Calculated properties

At the r2SCAN+rVV10 level, C12H10Li2O6 (space group C2/c, #15) shows an elastic constant (C44) of 5.4 GPa, an elastic constant (C55) of 6.5 GPa, an elastic constant (C66) of 0.3 GPa, an elastic constant (C15) of -21.7 GPa, an elastic constant (C25) of 1.8 GPa and an elastic constant (C35) of -0.4 GPa.